Q: What does PET-OMat-S (machine-learned potential) give for Rb₃MnF₆ (I4/mmm)?
A: The cell volume V (20 atoms) is 401.0 Å³.

Q: What does r2SCAN give for PbCd₂ZnF₈ (P2/m)?
A: The cell volume V (12 atoms) is 181.2 Å³.

Task: estimate the r²SCAN+rVV10 result for ThSn₂N (P4/nmm).
Answer: cell volume V 192.2 Å³, number of formula units Z 2 and volume per atom 24.02 Å³

Task: estimate the PET-MAD-S 1.6 (machine-learned potential) result for InMo3 (Fm-3m).
Answer: cell volume V 267.5 Å³ and number of atoms in the cell 16

Task: estimate the r²SCAN+D3(BJ)-ATM result for In₃NSb₂ (I-4m2).
Answer: cell volume V (12 atoms) 323.8 Å³

Task: estimate the r2SCAN result for Y₃Ru₄Ga₄ (Immm).
Answer: cell volume V 406.8 Å³ and number of formula units Z 2

Q: What does r²SCAN+rVV10 give for Mg₂NiP₂ (Pnma)?
A: The cell volume V is 309.4 Å³, the number of formula units Z is 4 and the volume per atom is 15.47 Å³.

Q: What does r2SCAN give for AlWO2Cl4 (C2/m)?
A: The cell volume V (16 atoms) is 314.7 Å³ and the volume per atom is 19.67 Å³.

Q: What does PBEsol give for Mg₂InGa₃O₈ (R-3m)?
A: The cell volume V (hexagonal axes) is 463.8 Å³ and the number of formula units Z is 3.

Task: estimate the r²SCAN+rVV10 result for Ba₃Ac₂UAs₆ (C2/m).
Answer: cell volume V 783.6 Å³, number of formula units Z 2 and volume per atom 32.65 Å³

Q: What does r²SCAN+rVV10 give for CsSb (P212121)?
A: The cell volume V is 740.2 Å³ and the number of atoms in the cell is 16.

Q: What does r2SCAN give for LuIr₂BeB (Cmcm)?
A: The cell volume V (20 atoms) is 277.0 Å³.

Q: What does PBE give for PtIrGeSi (Pmn2₁)?
A: The cell volume V is 125.1 Å³ and the number of atoms in the cell is 8.

Task: estimate the PBE result for Sr₂Ca₂Fe₄Ge₃ (Cmcm).
Answer: cell volume V 952.6 Å³ and number of atoms in the cell 44

Q: What does PBE give for Sr₂Fe₂O₅ (P4/mmm)?
A: The cell volume V is 115.0 Å³ and the number of formula units Z is 1.

Q: What does rVV10 give for Nb₂Re₂STe₇ (P3m1)?
A: The cell volume V is 317.2 Å³, the number of formula units Z is 1 and the volume per atom is 26.44 Å³.

Task: estimate the rMS-RPBEl result for Ti3Cu (P4/mmm).
Answer: cell volume V (4 atoms) 63.57 Å³ and volume per atom 15.89 Å³

Task: estimate the r2SCAN result for RbPd₂H (Fd-3m).
Answer: cell volume V 571.5 Å³ and number of formula units Z 8

Task: estimate the LDA result for MgAgCu₂ (I4/mmm).
Answer: cell volume V 109.6 Å³ and number of atoms in the cell 8

Q: What does r2SCAN give for CsLuSc₂Hf₂N₆ (P-3m1)?
A: The cell volume V (12 atoms) is 163.3 Å³.

Q: What does r²SCAN+rVV10 give for CuMgZnTe3 (C2/m)?
A: The cell volume V is 1324 Å³ and the number of atoms in the cell is 48.

Task: estimate the r²SCAN+rVV10 result for BaNiPF (P4/nmm).
Answer: cell volume V (8 atoms) 147.5 Å³ and volume per atom 18.44 Å³

Q: What does r2SCAN give for Ag₃TaTe₄ (I-42m)?
A: The cell volume V is 515.0 Å³ and the number of formula units Z is 2.

Q: What does r²SCAN+U give for Mo₂O₃ (dimolybdenum trioxide) (Fddd)?
A: The cell volume V (Z = 16) is 1036 Å³.